{"compound": "orthorhombic InCuO", "space_group": "Aem2, No. 39", "method": "MACE-MPA-0 (machine-learned potential)", "cell volume [Å³]": 416.5, "number of formula units Z": 8, "volume per atom [Å³]": 17.36}
{"compound": "tetragonal Rh₈CuNi", "space_group": "P4/mmm, No. 123", "method": "GGA-PBEsol", "unit-cell volume [Å³]": 130.3, "number of atoms in the cell": 10}
{"compound": "rhombohedral CsRb₂BiF₆", "space_group": "R3, No. 146", "method": "r2SCAN+rVV10", "volume of the unit cell (hexagonal axes, 30 atoms) [Å³]": 670.1}
{"compound": "Li", "space_group": "Im-3m", "method": "GGA-PBEsol", "volume of the unit cell (2 atoms) [Å³]": 40.50}